Computed values

## Ag2SiO3 [P212121]
r2SCAN, harmonic results
upper-to-lower edge frequency ratio of the lowest phonon band gap (r2SCAN, 1 if no gap): 1.09
zero-point energy (r2SCAN): 68.1 meV atom⁻¹
vib. entropy (298 K, r2SCAN): 153.0 J/(mol K)
experiment: standard entropy 177.49 J/(mol K)